We ran DFT (r2SCAN) on orthorhombic HfTaIr (Pmmn) and found that its EFG tensor eigenvalue V_zz for Ta is 13.1 ×10²¹ V/m².

When orthorhombic La2YAu3 (Cmmm) is calculated with DFT (r2SCAN), the EFG tensor eigenvalue V_zz for La is -1.38 ×10²¹ V/m², the magnitude of the La quadrupole coupling constant is 6.87 MHz, the position of the highest-frequency peak in the lanthanum NQR spectrum is 1.46 MHz, the EFG tensor eigenvalue V_zz for Y is -1.91 ×10²¹ V/m² and the asymmetry parameter of the electric field gradient at Y is 0.97.

We ran r2SCAN+rVV10 on triclinic C12H11ClN4O4 (P-1) and found that its EFG tensor eigenvalue V_zz for Cl is 34.1 ×10²¹ V/m², its asymmetry parameter of the electric field gradient at Cl is 0.18, its magnitude of the Cl quadrupole coupling constant is 67.3 MHz and its position of the highest-frequency peak in the chlorine NQR spectrum is 33.8 MHz.

When tetragonal YSbOSe2 (P4/nmm) is calculated with r2SCAN+rVV10, the EFG tensor eigenvalue V_zz for Y is 8.58 ×10²¹ V/m², the asymmetry parameter of the electric field gradient at Y is 0.00, the EFG tensor eigenvalue V_zz for Sb is -12.3 ×10²¹ V/m², the asymmetry parameter of the electric field gradient at Sb is 0.00, the magnitude of the Sb quadrupole coupling constant is 161 MHz and the position of the highest-frequency peak in the antimony NQR spectrum is 48.3 MHz.

We ran DFT (r2SCAN) on monoclinic CaLa3Ir (C2) and found that its EFG tensor eigenvalue V_zz for Ca is -1.28 ×10²¹ V/m², its asymmetry parameter of the electric field gradient at Ca is 0.23, its magnitude of the Ca quadrupole coupling constant is 1.26 MHz and its position of the highest-frequency peak in the calcium NQR spectrum is 0.269 MHz.

We ran DFT (r2SCAN) on monoclinic AgCuV2O6 (C2/c) and found that its EFG tensor eigenvalue V_zz for V is -3.41 ×10²¹ V/m², its asymmetry parameter of the electric field gradient at V is 0.11, its magnitude of the V quadrupole coupling constant is 4.28 MHz and its position of the highest-frequency peak in the vanadium NQR spectrum is 0.917 MHz.

When orthorhombic ScHf2Co4Si4 (Immm) is calculated with DFT (r2SCAN), the EFG tensor eigenvalue V_zz for Sc is -1.19 ×10²¹ V/m², the asymmetry parameter of the electric field gradient at Sc is 0.68, the magnitude of the Sc quadrupole coupling constant is 6.35 MHz, the position of the highest-frequency peak in the scandium NQR spectrum is 1.29 MHz, the EFG tensor eigenvalue V_zz for Hf is -9.00 ×10²¹ V/m² and the asymmetry parameter of the electric field gradient at Hf is 0.95.

We ran DFT (r2SCAN) on La3RhPd2In3 (P-62m) and found that its EFG tensor eigenvalue V_zz for La is 5.95 ×10²¹ V/m², its asymmetry parameter of the electric field gradient at La is 0.17, its magnitude of the La quadrupole coupling constant is 29.7 MHz, its position of the highest-frequency peak in the lanthanum NQR spectrum is 6.34 MHz, its EFG tensor eigenvalue V_zz for Rh is 1.84 ×10²¹ V/m² and its asymmetry parameter of the electric field gradient at Rh is 0.00.